r²SCAN+rVV10 predicts that LuInO2 in R3m, No. 160 has a magnetic moment of 0.00 μB/formula unit.
rev-vdW-DF2 gives Rb6PtTe in Amm2 a total magnetic moment of 0.00 μB per formula unit.
r²SCAN+rVV10 gives Tl16Hg7MoTe16 in Cm, No. 8 a total spin moment of 0.00 μB per formula unit.
r²SCAN gives Sr5Cu in Cm, No. 8 a total spin moment per formula unit of 0.63 μB.
GGA-PBEsol predicts that MnFe2Pt3 in P2/m (remark: another spin order may be lower) has a net moment per formula unit of 10.64 μB.
r²SCAN+rVV10 predicts that BaCaAs in I4/mmm, No. 139 has a total spin moment per formula unit of 0.00 μB.
r²SCAN predicts that TlCuHfSe3 in Cmcm, No. 63 has a total magnetic moment of 0.00 μB/formula unit.
r²SCAN+U gives MgBr2 in P-3m1 a net magnetic moment of 0.00 μB/formula unit.